First-principles data

Crystal, Space group, Theory, Result
La2MnTiO6, Fm-3m, CHGNet 0.3.0 (machine-learned potential), cell volume V 511.1 Å³; number of atoms in the cell 40
W-Ni-Al compound WNi4Al, "F-43m, cubic", MACE-MPA-0 (machine-learned potential), cell volume V (Z = 4) 287.6 Å³
In3Ga4Sb3As4, "R3m, rhombohedral", PET-OMat-S (machine-learned potential), cell volume V (hexagonal axes) 1219 Å³; number of formula units Z 3; volume per atom 29.02 Å³
Mg3LuSc2N3O3, C2/m, DFT (LDA), cell volume V (Z = 2) 254.7 Å³